vdW-DF run on PbFe5 in P4/mmm, no. 123, no spin (remark: doubtful: it includes the strain energy of another functional's geometry) finished: energy relative to the ferromagnetically initialized state = 562.9 meV per Fe atom